{"formula": "monoclinic Ag2HgP8", "sg": "P2_1/c, #14", "case": "temperature: 300, bands: hse06, carriers: holes, doping: 19", "xc": "AMSET without the carriers' screening of phonons (r²SCAN's bands fitted to HSE06's, with spin-orbit coupling)", "AMSET thermopower at room temperature for 10¹⁹ cm⁻³ hole doping [μV/K]": 269, "(S²σ)_max for hole doping (AMSET, T = 300 K) [μW/(cm K²)]": 6.1, "(S²σ)_max for hole doping along the highest-PF axis (AMSET, T = 300 K) [μW/(cm K²)]": 8.0, "ratio of the maximum p-type power factor along the best axis to the worst-axis power factor at the same carrier concentration (AMSET, 300 K)": 1.6, "maximum p-type thermoelectric figure of merit at room temperature (assumed κL)": 0.16}